[DFT (r2SCAN)] monoclinic Mn2Pd8In in #12: ρλ along the worst axis = 25.2 ×10⁻¹⁶ Ω m²
[DFT (r2SCAN)] monoclinic MgAl6GeP8 in #6: calculated density = 2.51 g/cm³, energy relative to competing phases = 17 meV per atom, E_coh = 4.03 eV per atom
[DFT (r2SCAN)] tetragonal Y2Au4ZnGa3 in #115: Y 4d orbital occupancy per atom = 2.0, occupied Y 4d band center relative to the Fermi level = -2.35 eV, Au 5d orbital occupancy per atom = 9.6, occupied Au 5d band center relative to the Fermi level = -5.27 eV, Zn 3d orbital occupancy per atom = 10, occupied Zn 3d band center relative to the Fermi level = -7.47 eV
[DFT (r2SCAN)] PtAg3Au12 in P4/mmm: Au–Au nearest-neighbor distance = 2.87 Å, dNN(Pt–Au) = 2.87 Å, dNN(Ag–Au) = 2.90 Å